{"compound": "monoclinic NaGaW2O8", "space_group": "C2/c, no. 15", "method": "HSE06", "unit-cell volume [Å³]": 719.5, "number of atoms in the cell": 48}
{"compound": "tetragonal CaAl3Au4", "space_group": "P4/mmm, no. 123", "method": "HISS+SOC", "unit cell volume (8 atoms) [Å³]": 141.1}
{"compound": "SmNiGa", "space_group": "Pnma", "method": "r2SCAN", "unit cell volume [Å³]": 221.5, "number of formula units Z": 4}
{"compound": "monoclinic WTlOCl4", "space_group": "C2/m, no. 12", "method": "r2SCAN+rVV10", "remark": "doubtful: the cells may be in different spin or electronic states, so their differences needn't come from the stated change", "cell volume (14 atoms) [Å³]": 318.9}
{"compound": "monoclinic Li3PSSe3", "space_group": "Cm, no. 8", "method": "PET-OMAD-S (machine-learned potential)", "unit cell volume (16 atoms) [Å³]": 344.5}
{"compound": "Na3Ag2", "space_group": "P4/mmm", "method": "PET-OMAD-S (machine-learned potential)", "unit cell volume [Å³]": 242.4, "number of formula units Z": 2}
{"compound": "rhombohedral KBiSSe", "space_group": "R3m, no. 160", "method": "PET-MAD-S 1.6 (machine-learned potential)", "unit cell volume (hexagonal axes, 12 atoms) [Å³]": 348.3}
{"compound": "orthorhombic YScPdCu", "space_group": "Amm2, no. 38", "method": "r2SCAN", "unit cell volume (8 atoms) [Å³]": 160.7, "volume per atom [Å³]": 20.08}
{"compound": "AgYS2O8", "space_group": "C2/m", "method": "PBEsol", "cell volume V [Å³]": 374.4, "number of atoms in the cell": 24}
{"compound": "rhombohedral Sc6InN7", "space_group": "R-3m, no. 166", "method": "LDA", "unit-cell volume (hexagonal axes) [Å³]": 466.2, "number of formula units Z": 3}
{"compound": "rhombohedral Y3IrO6", "space_group": "R-3, no. 148", "method": "r2SCAN", "unit cell volume (hexagonal axes) [Å³]": 809.4, "number of atoms in the cell": 60}
{"compound": "cubic NaClO3", "space_group": "P2_13, no. 198", "method": "r2SCANh", "cell volume (20 atoms) [Å³]": 277.6}
{"compound": "orthorhombic La3ZnGa", "space_group": "Cmcm, no. 63", "method": "r2SCAN", "unit-cell volume (Z = 4) [Å³]": 578.2}
{"compound": "hexagonal WO3", "space_group": "P6/mmm, no. 191", "method": "r2SCAN", "unit cell volume (Z = 3) [Å³]": 180.8}
{"compound": "hexagonal NiSb", "method": "SevenNet-l3i5 (machine-learned potential)", "volume of the unit cell [Å³]": 70.06, "number of formula units Z": 2, "volume per atom [Å³]": 17.51}
{"compound": "orthorhombic ZnHgSeTe", "space_group": "Pmm2, no. 25", "method": "Stillinger-Weber (force field)", "unit-cell volume [Å³]": 112.0, "number of formula units Z": 1}
{"compound": "orthorhombic La2NiO3(OH)F", "space_group": "Ama2, no. 40", "method": "r2SCAN+U", "unit-cell volume [Å³]": 436.3, "number of atoms in the cell": 36, "volume per atom [Å³]": 12.12}
{"compound": "tetragonal AlTa2O6", "space_group": "P4_2/mnm, no. 136", "method": "PBE0", "unit cell volume [Å³]": 191.9, "number of formula units Z": 2}
{"compound": "trigonal LiScZr5S8", "space_group": "P3_1, no. 144", "method": "r2SCAN", "unit cell volume (Z = 3) [Å³]": 834.8}
{"compound": "tetragonal ZrO2", "space_group": "I4/mmm, no. 139", "method": "PBE", "cell volume (24 atoms) [Å³]": 540.0, "volume per atom [Å³]": 22.50}
{"compound": "Hf3Os2Ge3", "space_group": "Cmcm", "method": "r2SCAN", "unit cell volume [Å³]": 551.4, "number of atoms in the cell": 32}
{"compound": "orthorhombic GeO", "space_group": "Pmn2_1, no. 31", "method": "LDA", "unit cell volume [Å³]": 58.23, "number of formula units Z": 2, "volume per atom [Å³]": 14.56}
{"compound": "orthorhombic RbHfON", "space_group": "Pbca, no. 61", "method": "r2SCAN+rVV10", "unit cell volume [Å³]": 1261, "number of atoms in the cell": 64}
{"compound": "TiW2Re4", "space_group": "I4mm", "method": "r2SCAN", "cell volume V [Å³]": 213.4, "number of atoms in the cell": 14}